DFT results

compound, space group, system, functional, remark, lattice thermal conductivity along b at 300 K by the Boltzmann equation in a learned potential [W/(m K)], lattice thermal conductivity along c at 300 K by the Boltzmann equation in a learned potential [W/(m K)]
MgCoF6, R-3, temperature: 300, "Boltzmann equation in PET-OMat, on a structure that the potential relaxed and DFT didn't", without scattering by spins, 4.64, 6.18